DFT results

r²SCAN+rVV10 gives HfCl2F2 [P2/c] an energy separation ΔE to the next valence band of 0.00 eV.
DFT (PBEsol) gives Al5In3 [Amm2] an average bond length from In to its 12 closest atoms of 3.260 Å.
Experiment gives bulk AgInSe2 (chalcopyrite, I-42d) a band gap of 1.23 eV. HSE06 hybrid DFT predicts that the (100) surface of AgInSe2 [Pna21] (14.6 Å film) has a calculated direct band gap of 1.479 eV.
r²SCAN+rVV10 gives C22H40N2O4 [P-1] a zz component of the N electric-field-gradient tensor in its principal axis system of -9.15 ×10²¹ V/m², an EFG asymmetry parameter η at the N site of 0.46, a N NQCC (absolute value) of 4.52 MHz and a frequency of the uppermost N NQR line of 3.91 MHz.
r2SCAN meta-GGA gives C2 Ca1 Co2 [I4/mmm] a zz component of the Ca electric-field-gradient tensor in its principal axis system of -2.33 ×10²¹ V/m², an EFG asymmetry parameter η at the Ca site of 0.00, a Ca NQCC (absolute value) of 2.30 MHz, a frequency of the uppermost Ca NQR line of 0.493 MHz, a zz component of the Co electric-field-gradient tensor in its principal axis system of -0.81 ×10²¹ V/m² and an EFG asymmetry parameter η at the Co site of 0.00.
r2SCAN meta-GGA predicts that the (010) face of distrontium cerate (Sr2CeO4) [Pbam] (O termination above Sr, from the bulk band edges) has a surface electron affinity (EA) of 1.71 eV.
r²SCAN+rVV10 predicts that Ba1 Bi1 Cu2 Sb1 [P4/nmm] has a mean Ba Bader volume of 26.3 Å³, a mean Cu Bader volume of 17.0 Å³, a mean Bi Bader volume of 30.2 Å³ and a mean Sb Bader volume of 30.4 Å³.
r2SCAN meta-GGA predicts that BaC2O4 [P-1] has a ∂Eg/∂p of -91.9 meV/GPa, a calculated volume deformation potential of the band gap aV of 2.94 eV and a bulk modulus (K) of 32.0 GPa.
r2SCAN meta-GGA gives Y8Pd2Cu [C2/m] a Cu NQCC (absolute value) of 6.69 MHz and a frequency of the uppermost Cu NQR line of 3.71 MHz.
BEEF-vdW predicts that MnFe5CoGe [P2/m] (+3% biaxial strain in the (100) plane) has a mean density of states in a window of roughly ±0.4 eV centred on EF of 0.865 states/eV per atom, a spin polarization near the Fermi level of -17.67 % and a maximum spin magnetic moment on a single atom of 2.639 Bohr magnetons.
Boltzmann equation in PET-MAD, on a structure that the potential relaxed and DFT didn't predicts that iron diarsenide (FeAs2) [Pnnm] (temperature: 300, grain: 50) has an off-diagonal fraction κOD/κL at room temperature (phonon Boltzmann transport, MLFF) of 0.24 %, a 4-phonon scattering normalised by total scattering for heat-transporting modes at room temperature (phonon Boltzmann equation, MLFF) of 8.0 %, a phonon MFP at 50% of cumulative κL at room temperature from the Boltzmann transport equation with an MLIP of 54.9 nm, an a-axis lattice thermal conductivity at room temperature (BTE, machine-learned potential) of 35.29 W/m·K, a κL along b at room temperature (BTE, MLIP) of 32.02 W/m·K and a lattice thermal conductivity κL in the c direction at room temperature from the phonon BTE with a machine learning interatomic potential of 39.31 W/m·K.
r²SCAN+U predicts that iron vanadate-II (at T = 600 K) has a lattice thermal conductivity κL in the a direction of 6.2 W/m·K, a b-direction phonon thermal conductivity kph of 4.7 W/m·K and a κ_lat (c axis) of 4.7 W/m·K.